According to r2SCAN, P3 Sb1 Se2 Y6 (space group C2/m) has a states at the Fermi level of 0.31 per eV per atom.
At the r2SCAN level, Ni8PdP2 (space group P-1) shows a states at the Fermi level of 0.86 per eV per atom.
At the r2SCAN level, N2 Nb1 Sn2 Ti3 (space group P3m1) shows a states at the Fermi level of 0.58 per eV per atom.
At the r2SCAN level, Al1 Au4 Ba2 Sn3 (space group P4̄m2) shows a states at the Fermi level of 0.41 per eV per atom.
At the r²SCAN+rVV10 level, Bi6 Ca5 Sn2 (space group Pbam) shows a states at the Fermi level of 0.021 per eV per atom.
At the r2SCAN level, As4 Ni3 Pd1 Zr3 (space group Pm) shows a states at the Fermi level of 0.16 per eV per atom.
At the r2SCAN level, Ca2YMgS4 (space group P2/m) shows a states at the Fermi level of 0.23 per eV per atom.
According to r2SCAN, B7 Tb3 W1 (space group Cmcm) has a states at the Fermi level of 0.13 per eV per atom.
According to r2SCAN, Au1 Ca6 Ir2 (space group Immm) has a states at the Fermi level of 0.42 per eV per atom.
According to r2SCAN, Gd1 O2 Y1 (space group R3̄m) has a states at the Fermi level of 0.21 per eV per atom.
According to r2SCAN, Cu3 O4 S4 Y4 (space group I4̄2m) has a states at the Fermi level of 0.40 per eV per atom.
According to r2SCAN, Au2 Sc3 (space group P4/mbm) has a states at the Fermi level of 0.90 per eV per atom.
According to r²SCAN+rVV10, Ba1 Cl4 La1 (space group C2/c) has a states at the Fermi level of 0.083 per eV per atom.
According to r2SCAN, Ba5 O15 Sr2 Ta3 (space group I4) has a states at the Fermi level of 0.36 per eV per atom.
According to r2SCAN, Al4 Ir3 Rh1 (space group I4/mmm) has a states at the Fermi level of 0.27 per eV per atom.
At the r2SCAN level, Fe2VSi (space group Fm-3m) shows a states at the Fermi level of 0.36 per eV per atom.
According to r2SCAN, Nb1 Pt6 Ti5 (space group Cmmm) has a states at the Fermi level of 0.68 per eV per atom.
According to r2SCAN, CoGaRhS4 (space group P4122) has a states at the Fermi level of 0.26 per eV per atom.
At the r2SCAN level, Cd4 Mg3 Zr1 (space group P4/mmm) shows a states at the Fermi level of 0.35 per eV per atom.
At the r2SCAN level, Ba5 Zn6 (space group Cmmm) shows a states at the Fermi level of 0.93 per eV per atom.
At the r2SCAN level, Ti3V2Zn (space group P4/mmm) shows a states at the Fermi level of 0.38 per eV per atom.
According to r2SCAN, Cu4 Ga1 Ge3 Y2 (space group P4̄m2) has a states at the Fermi level of 0.31 per eV per atom.
According to r2SCAN, Ca8 Cu1 Ir2 (space group Cm) has a states at the Fermi level of 0.45 per eV per atom.